| Formula | Space group | System | Functional | Remark | Result |
|---|---|---|---|---|---|
| V3NiRu2 | Cmmm | - | DFT (r2SCAN) | - | states at the Fermi level 0.73 per eV per atom |
| C5H6AgN3O2 | Fdd2 | - | r2SCAN+rVV10 | - | non-polar reference's energy above the crystal 518 meV/atom |
| Ba2LaTe3 | C2/m | - | r2SCAN+rVV10 | - | mean Bader basin volume (Ba) 29.4 Å³; mean Bader basin volume (La) 25.4 Å³; mean Bader basin volume (Te) 50.5 Å³ |
| Li2ErSbS4 | P2/m | - | DFT (r2SCAN) | 4f levels left out | energy above hull 30 meV/atom; density 4.43 g/cm³; formation energy with spin-orbit coupling -1.424 eV/atom |
| ilmenite-type MgGeO3 | R-3 | Al on Ge's site, in the growth that favours it most | r2SCAN with HSE06 band edges | further charges may be stable | formation energy with Fermi level at valence band top (charge 0) 1.83 eV; formation energy with Fermi level at valence band top (charge -1) 3.51 eV |
| KGa2Cl7 | Pna2_1 | - | r2SCAN+rVV10 | - | field gradient Vzz (K) -0.59 ×10²¹ V/m²; field gradient's asymmetry (K) 0.93; quadrupole coupling size (K) 0.864 MHz; highest NQR line (K) 0.491 MHz |
| BaGa2HfCl8 | P2/m | - | r2SCAN+rVV10 | - | electrons per atom (filled shells, Cl 3p) 5.5; band centre from the valence band top (filled shells, Cl 3p) -2.86 eV |
| Pd5Ag2Au2 | P-1 | - | DFT (r2SCAN) | - | elastic constant (C44) 52.2 GPa; elastic constant (C55) 54.2 GPa; elastic constant (C66) 41.2 GPa; elastic constant (C14) -5.3 GPa; elastic constant (C15) 6.7 GPa; elastic constant (C16) 20.0 GPa |